Calculated properties

With r2SCAN, we obtain for tetragonal IrRh2Mn (space group I4/mmm) an energy above the convex hull of 2 meV per atom, a cohesive energy of 5.55 eV per atom, a total density of states (TDOS) at EF of 0.87 per eV per atom, a γ_bare of 8.16 mJ/(mol K²), a calculated density of 13.62 g/cm^3 and a spin-orbit-corrected formation energy per atom of -0.248 eV per atom.

Calculations on rhombohedral Mo2Sc2MgBa5O15 (space group R-3m) with r²SCAN, harmonic, at constant volume yield an isochoric heat capacity at 298 K from r2SCAN harmonic lattice dynamics of 505 J/(mol K).

Calculations on YNi3Ga2 (space group P6/mmm) with r2SCAN yield an energy above the convex hull of 14 meV per atom, a cohesive energy of 4.51 eV per atom, a total density of states (TDOS) at EF of 0.47 per eV per atom, a γ_bare of 6.72 mJ/(mol K²) and a calculated density of 7.63 g/cm^3.

With PBEsol+DMFT, we obtain for a (110) slab of tetragonal In5TiSc4 (space group P4/mmm) (4.4 Å thin film) an electronic specific-heat coefficient γ of 47.27 mJ/(mol K²).

Calculations on GaCr3HfSe8 (space group R3m) with r2SCAN yield a vibrational entropy S_vib at T = 50 K of 46 J/(mol K), a vibrational entropy S_vib at T = 100 K of 146 J/(mol K), a vibrational entropy S_vib at T = 200 K of 317 J/(mol K), a vibrational entropy S_vib at T = 298 K of 436 J/(mol K), a vibrational entropy S_vib at T = 600 K of 655 J/(mol K) and a vibrational entropy S_vib at T = 1000 K of 819 J/(mol K).

With r2SCAN, we obtain for rhombohedral TiHfC2 (space group R-3m) an energy above the convex hull of 47 meV per atom, a cohesive energy of 7.55 eV per atom, a total density of states (TDOS) at EF of 0.12 per eV per atom, a γ_bare of 1.16 mJ/(mol K²), a calculated density of 9.17 g/cm^3 and a spin-orbit-corrected formation energy per atom of -0.987 eV per atom.

With r2SCAN, we obtain for cubic Fe16U6Si7C (space group Fm-3m) an energy above the convex hull of 50 meV per atom, a cohesive energy of 5.15 eV per atom, a total density of states (TDOS) at EF of 0.87 per eV per atom, a γ_bare of 61.2 mJ/(mol K²), a calculated density of 9.96 g/cm^3 and a spin-orbit-corrected formation energy per atom of -0.261 eV per atom.

With r2SCAN, we obtain for monoclinic IrPdO4 (space group P2/m) an energy above the convex hull of 0.0 meV per atom, a cohesive energy of 4.48 eV per atom, a total density of states (TDOS) at EF of 0.18 per eV per atom, a γ_bare of 2.58 mJ/(mol K²), a calculated density of 9.41 g/cm^3 and a spin-orbit-corrected formation energy per atom of -0.734 eV per atom.

With PBEsol+DMFT, we obtain for IrCo2RuSi4 (space group Pmmm) (at 5 GPa) an electronic specific-heat coefficient γ of 11.800 mJ/(mol K²).

With PBEsol+DMFT, we obtain for orthorhombic NiLa2N2 (space group Fmmm) an electronic specific-heat coefficient γ of 1.220 mJ/(mol K²).

With r2SCAN, we obtain for Mg2PtGe (space group P21/m) an energy above the convex hull of 57 meV per atom, a cohesive energy of 3.81 eV per atom, a total density of states (TDOS) at EF of 0.38 per eV per atom, a γ_bare of 3.64 mJ/(mol K²), a calculated density of 7.33 g/cm^3 and a spin-orbit-corrected formation energy per atom of -0.547 eV per atom.

Calculations on GdO2 (space group C2/m) with r2SCAN yield a vibrational entropy S_vib at T = 50 K of 4.5 J/(mol K), a vibrational entropy S_vib at T = 100 K of 17.1 J/(mol K), a vibrational entropy S_vib at T = 200 K of 43.8 J/(mol K), a vibrational entropy S_vib at T = 298 K of 66.0 J/(mol K), a vibrational entropy S_vib at T = 600 K of 112.2 J/(mol K) and a vibrational entropy S_vib at T = 1000 K of 149.1 J/(mol K).